Computed values

RaUO4 (space group Pbcm) / DFT-r2SCAN / mean atomic volume 16.9 Å³/atom
BaBiSeS (space group R3m) / DFT-r2SCAN / E_f -1.17 eV per atom
Co2PtNi2Al5 (space group P4/mmm), (101) face, 5.5 Å thick / DFT-r2SCAN / net spin moment 0.25 μ_B/atom
ScRe2 (space group P6_3/mmc) / DFT-r2SCAN / DOS(E_F) 0.66 per eV per atom
K3Li2Nb5O15 (space group P4/mbm), +3% biaxial strain in the (110) plane / PET-OMat-S+D3(BJ) (machine-learned potential) / E_strained − E_unstrained 24.44 meV per atom / average in-plane normal stress (+ tensile, − compressive) 9.456 GPa
Cu2CoO4 (space group Fd-3m) / r²SCAN+U / partial DOS of Cu 3d states at E_F per eV and Cu atom 0.024 / partial DOS of Co 3d states at E_F per eV and Co atom 0.044 / partial DOS of O 2p states at E_F per eV and O atom 0.022
Ag2CdGeTe2Se2 (space group C2) / r²SCAN+rVV10 / 4p-projected electron count per Ge site in the occupied bands 2.3 / 5s-projected electron count per Te site in the occupied bands 1.8 / Te 5s-band center vs. VBM (occupied states) -11.24 eV / 5p-projected electron count per Te site in the occupied bands 4.6 / Te 5p-band center vs. VBM (occupied states) -2.60 eV / 4p-projected electron count per Se site in the occupied bands 4.7
LaRh2O5 (space group Pnma) / DFT-r2SCAN / mean atomic volume 11.8 Å³/atom
Cu2NiSn (space group P4/mmm), -1.5% uniaxial strain along [110] / PBEsol+DMFT / largest lasting magnetic moment of any d shell in the paramagnetic regime 0.050 μB / largest instantaneous d-shell magnetic moment 0.934 μB / m*/m_band 1.161
Y2MgTe4 (space group C2/m) / HSE06+SOC / undoped electrical conductivity over relaxation time at 600 K 3.2e-05 ×10¹⁸ per Ω m s / undoped electrical conductivity over relaxation time at 900 K 0.0039 ×10¹⁸ per Ω m s
Zr7Ir2Te2 (space group Imm2) / DFT-r2SCAN / real relative permittivity (n² − k²) at 633 nm 3.3 / imaginary part of the relative permittivity at 633 nm 19
Co6Ga5Ge (space group Cmmm) / DFT-r2SCAN / DOS(E_F) 0.26 per eV per atom
K2Mg2Se2S (space group C2/m) / r²SCAN+rVV10 / E_hull 20 meV per atom / E_coh 3.50 eV per atom / crystallographic density D_x 2.73 g cm⁻³
BaGa2Si2O8 (space group C2/c), substitutional Al on the Si site, 8f site at (0.14, 0.07, 0.9) / DFT-HSE06 / (0/−) acceptor level above the valence band 1.15 eV / (0/−) acceptor level below the conduction band 4.85 eV
YAl2 (space group P6_3/mmc) / DFT-r2SCAN / optical absorption per unit volume of a small spherical particle in water between 400 and 700 nm 11 μm²/μm³ / optical absorption per unit volume of a small spherical particle in water between 700 and 1350 nm 5.2 μm²/μm³
Ba7Sn(BO3)6 (space group R-3) / DFT-r2SCAN / E_hull 0.0 meV per atom / E_coh 6.22 eV per atom / crystallographic density D_x 4.99 g cm⁻³ / energy of formation including the spin-orbit interaction -2.915 eV per atom